When Imma SiB3(010) on P6222 CrSi2(10-10) is calculated with r2SCAN+rVV10, the closest atomic contact across the interface is 2.10 Å.
We ran HSE06+D3 on TiCl2 in R3m and found that its cell volume per atom is 19.1 Å^3/atom.
When Ba2AlBiO6 (barium aluminum bismuth oxide) in #225 is calculated with r2SCAN+D3(BJ), the ΔHf is -2.51 eV atom⁻¹.
We ran HSE12 on NbTaCN in #25 and found that its DOS within ~0.2 eV of EF is 0.392 states/eV per atom and its Fermi velocity averaged over the Fermi surface is 4.808 10⁵ m/s.
We ran r2SCAN on Zr2CoPt3Si4 (zirconium cobalt platinum silicide) in #115 and found that its Fermi-level density of states is 0.15 per eV per atom.
When Ti4VNi3 in P4/mmm is calculated with r2SCAN + SOC, the orbital moment μL of V for spins parallel to the c axis is -0.017 μ_B and the orbital contribution to the V magnetic moment with spins oriented along the a axis is -0.017 μ_B.
We ran r2SCAN+rVV10 on BaAu2AsSe4 in I222 and found that its small-sphere absorption in water over the 400–700 nm range is 11 μm²/μm³ and its small-sphere absorption in water over the 700–1350 nm range is 2.8 μm²/μm³.
We ran r2SCAN on the Pd-Pt compound PdPt2 in #139 and found that its spectral reflectance R(λ) at 450 nm is 70 %, its spectral reflectance R(λ) at 550 nm is 76 %, its spectral reflectance R(λ) at 633 nm is 79 % and its spectral reflectance R(λ) at 650 nm is 79 %.
We ran HSE06 on Sn on Hf's site next to Sr on Hf's site in monoclinic HfO2 in P21/c (remark: the host may rearrange around Sn_Hf–Sr_Hf(+1); a lower state of Sn_Hf–Sr_Hf(+1) may be missing; the host may rearrange around Sr_Hf(+1)) and found that its binding energy of the complex ((Sn(Hf)–Sr(Hf))^+1 formed from Sn(Hf)^0 + Sr(Hf)^+1, energy released on pairing) is 0.31 eV.
We ran r2SCAN on Rb6GaP2 (rubidium gallium phosphide) in #72 and found that its calculated density is 2.23 g/cm³, its formation energy ΔEcp relative to the most competing phases is 67 meV atom⁻¹, its cohesive energy per atom is 1.87 eV atom⁻¹ and its N(EF) is 0.32 per eV per atom.
When interstitial Zr in Zr2N2Se in P63/mmc (in the growth that favours it most) is calculated with r2SCAN with HSE06 band edges (remark: further charges may be stable), the defect formation energy ΔHD,q (q = +4, EF = EV) is 1.55 eV, the defect formation energy ΔHD,q (q = +3, EF = EV) is 1.99 eV and the defect formation energy ΔHD,q (q = +2, EF = EV) is 2.77 eV.
We ran r2SCAN on La2IrZn3 in Cm and found that its B0 is 73 GPa.
When beryllium oxide in #176 (at 600 K) is calculated with r2SCAN, the 50% thermal conductivity accumulation frequency is 162 cm-1 and the 90% thermal conductivity accumulation frequency is 449 cm-1.
We ran PBEsol on ordered CaZn0.75Cd0.25Si in #44 and found that its DOS within ~0.4 eV of EF is 0.258 states/eV per atom, its Hill-averaged shear modulus GH is 41.51 GPa, its modulus of elasticity (Hill average) is 100.0 GPa, its max. Γ phonon freq. (computed cell) is 339.2 cm-1, its Poisson's ratio (Hill) is 0.205 and its longitudinal wave velocity of the polycrystalline aggregate is 5.396 km/s.
When Sb substituting for Sn (site 1 of 3) in La2Pd3ZnSn4 in C222 (1 in 12) is calculated with LDA, the DOS within ~0.4 eV of EF is 0.455 states/eV per atom.
When Sr2PdAgP2 in P-6m2 is calculated with r2SCAN, the per-atom electron population of the occupied Pd(4d) states is 9.4, the occupied Pd 4d band centre relative to EF is -2.88 eV, the per-atom electron population of the occupied Ag(4d) states is 9.8, the occupied Ag 4d band centre relative to EF is -5.15 eV, the per-atom electron population of the occupied P(3p) states is 4.4 and the occupied P 3p band centre relative to EF is -2.43 eV.